At the r2SCAN+rVV10 level, ordered Rb0.5K0.5HgAs (P-3m1) shows a rms displacement along one axis at 298 K (Rb) of 0.144 Å, a rms displacement along one axis at 298 K (K) of 0.144 Å, a rms displacement along one axis at 298 K (Hg) of 0.126 Å and a rms displacement along one axis at 298 K (As) of 0.135 Å. According to r2SCAN + spin-orbit coupling, CuAuSeS3 (P21/m) has a valence spin splitting of 0.00 meV, a valence spin splitting coefficient α of 0.00 eV Å, a conduction spin splitting of 0.00 meV and a conduction spin splitting coefficient α of 0.00 eV Å. According to HSE06, Ta5Fe (P4/mmm) (-2.4% biaxial strain in the (100) plane) has a lowest optical phonon at the zone centre (negative if imaginary) of 42.14 cm⁻¹. According to r²SCAN, As2ScY2 (P4/mbm) has a mean field temperature of 105 K, a Curie Weiss temperature of 105 K and a magnon bandwidth of 117 meV. At the r²SCAN level, Li4O6PbPd (C2) shows an elastic constant (C46) of -25.8 GPa. According to r2SCAN + spin-orbit coupling, holes in Cu2HfS3 (P21/m) (remark: The undoped crystal's own electrons and holes change the coefficient by 10 μV/K or more up to 10¹⁸ per cm³ at 600 K and up to 10¹⁹ at 900 K, and the second set's often at heavier doping and lower temperature too. Those values hang on the gap, and on giving electrons and holes the same relaxation time. r2SCAN usually makes a gap too narrow) has a highest power factor over relaxation time (300 K) of 6.2 ×10¹⁰ W/(m K² s), a highest power factor over relaxation time (600 K) of 18 ×10¹⁰ W/(m K² s) and a highest power factor over relaxation time (900 K) of 33 ×10¹⁰ W/(m K² s). At the r²SCAN level, HfPt2ScSr (I-4m2) shows a reflectance (450 nm) of 37 %, a reflectance (550 nm) of 46 %, a reflectance (633 nm) of 42 % and a reflectance (650 nm) of 42 %. According to r²SCAN, Bi3O5 (P-1) has a shear modulus of 26.1 GPa, a Young's modulus of 69.6 GPa, a Poisson ratio of 0.33, a density of 8.77 g/cm³, a hydrostatic bulk modulus of 66.8 GPa and a universal anisotropy index of 2.3. At the r2SCAN shifted to the HSE06 gap level, La2O5S2Zr2 (I4/mmm) shows a refractive index at 589 nm (across c) of 2.28 and a refractive index at 589 nm (along c) of 2.26. According to r²SCAN, CrMnTiV (P4mm) has a reflectance (450 nm) of 50 %, a reflectance (550 nm) of 46 %, a reflectance (633 nm) of 45 % and a reflectance (650 nm) of 46 %. According to r²SCAN, ordered PbSnSe0.5Te1.5 (R3m) ((0001) in-plane biaxial strain of -0.5%) has a lowest optical phonon at the zone centre (negative if imaginary) of 16.65 cm⁻¹. According to PET-OMat-S (machine-learned potential), TaRu4Ge3 (I4/mmm) has a shear modulus (Hill average) of 56.97 GPa, a Young's modulus (Hill average) of 156.7 GPa, an elastic constant C11 of 277.0 GPa, an elastic constant C12 of 169.4 GPa, an elastic constant C13 of 172.9 GPa and an elastic constant C33 of 298.4 GPa. At the r²SCAN level, P3SY4 (I4/mmm) shows a width of hyperbolic range of 0.00 eV and a mean interband ε2 from 800 to 2500 nm of 1.1. At the r2SCAN+rVV10 level, C15H11Cl2NO2 (P-1) shows a nearest neighbours (H–N) of 1.02 Å, a nearest neighbours (C–H) of 1.08 Å, a nearest neighbours (C–O) of 1.23 Å, a nearest neighbours (C–N) of 1.35 Å, a nearest neighbours (C–C) of 1.38 Å and a nearest neighbours (C–Cl) of 1.74 Å. At the r2SCAN+D3(BJ)-ATM level, InSSb3Se5 (Cm) shows an energy of formation of -0.39 eV/atom. At the r²SCAN level, IrNiPt6 (I4/mmm) shows an electrons per atom (filled shells, Ni 3d) of 8.6, a band centre from the Fermi level (filled shells, Ni 3d) of -2.38 eV, an electrons per atom (filled shells, Ir 5d) of 7.9, a band centre from the Fermi level (filled shells, Ir 5d) of -3.33 eV, an electrons per atom (filled shells, Pt 5d) of 8.9 and a band centre from the Fermi level (filled shells, Pt 5d) of -3.59 eV. At the r2SCAN with HSE06 band edges level, an oxygen vacancy (VO) in matlockite-type ClNdO (remark: further charges may be stable) shows an emission width at 300 K (hole capture at charge +1) of 0.59 eV. According to r²SCAN, CSeY2 (R-3m) (remark: may be too low, without LO-TO splitting) has a highest phonon frequency of 530 cm-1. According to r2SCAN+rVV10, AsGaS3Se (P1) (at 300 kelvin) has a median free path (heat carriers) of 36 nm, a median speed (heat carriers) of 2.1 km/s and a median lifetime (heat carriers) of 16 ps. According to r2SCAN+rVV10 with dielectric-dependent hybrid r2SCAN band edges, the AlInP2(112) [zincblende (110)]/AlGaAs2(100) [zincblende (110)] heterointerface, coincidence cell 3 (remark: not checked against measurements) has a valence offset (film less substrate) of -0.42 eV and a conduction offset (film less substrate) of 0.10 eV. At the r²SCAN level, CuO16W4Zn3 (P2) (remark: has imaginary modes; without LO-TO splitting) shows a top optical phonon of 894 cm-1. At the r²SCAN level, IrRh4Sb3Sr2 (P-4m2) shows a resistivity times mean free path along worst axis of 122 ×10⁻¹⁶ Ω m². According to r²SCAN, CFeInMn2 (P4/mmm) has an energy of formation of -0.05 eV/atom. At the r2SCAN + spin-orbit coupling level, Cu3NbSeTe3 (R3m) (remark: The undoped crystal's own electrons and holes change the coefficient by 10 μV/K or more up to 10¹⁸ per cm³ at 900 K, and the second set's often at heavier doping and lower temperature too. Those values hang on the gap, and on giving electrons and holes the same relaxation time. r2SCAN usually makes a gap too narrow. HSE06 gives these bands a gap of 1.40 eV) shows a undoped carriers of each sign (600 K) of 5.8e+15 per cm³ and a undoped carriers of each sign (900 K) of 3.2e+17 per cm³. At the HSE06 + spin-orbit coupling level, holes in Ag2AsCuO4 (P1) shows a Seebeck coefficient at 300 K (doping 1e+18 per cm³) of 677 μV/K, a Seebeck coefficient at 300 K (doping 1e+19 per cm³) of 479 μV/K, a Seebeck coefficient at 300 K (doping 1e+20 per cm³) of 285 μV/K and a Seebeck coefficient at 300 K (doping 1e+21 per cm³) of 115 μV/K. According to r2SCAN, harmonic, AsN3Th3 (R3m) has a lowest optical phonon at Γ (negative if imaginary) by r2SCAN of 63 cm⁻¹, a highest phonon at Γ without the LO shift by r2SCAN of 554 cm⁻¹, a lowest phonon among the waves that double the cell (negative if imaginary) by r2SCAN of 38 cm⁻¹, a most imaginary phonon (negative, or 0 if there is none) by r2SCAN of 0 cm⁻¹, a top of the phonon spectrum by r2SCAN of 620 cm⁻¹ and a mean phonon frequency by r2SCAN of 242 cm⁻¹. According to HSE06, C13H9CoN5O5 (C2/c) has a calculated least direct gap of 3.95 eV. At the r²SCAN level, Sr2MgAg6 (P-3m1) shows a states at the Fermi level of 0.44 per eV per atom. According to r²SCAN, Cl4K3NO3Zn (Pnma) has a highest phonon frequency of 1439 cm-1, a highest longitudinal phonon frequency at gamma of 1439 cm-1, a mean phonon frequency of 279 cm-1, a Debye temperature of the mean phonon frequency of 535 K, a widest phonon gap of 408 cm-1 and a zero point energy of 51.9 meV/atom. At the HSE06 + spin-orbit coupling level, holes in Sb2SnTe4 (R-3m) shows a Seebeck coefficient at 300 K (doping 1e+18 per cm³) of 233 μV/K, a Seebeck coefficient at 300 K (doping 1e+19 per cm³) of 184 μV/K, a Seebeck coefficient at 300 K (doping 1e+20 per cm³) of 127 μV/K and a Seebeck coefficient at 300 K (doping 1e+21 per cm³) of 31 μV/K. According to HSE06, 3R-AgNiO2 (R-3m) has a calculated gap of one spin of 3.31 eV. At the r2SCAN+U level, AlCa2O5Ti (Cc) shows an other spins edge below the valence band top of 2.99 eV and an other spins edge above the conduction band bottom of 0.44 eV.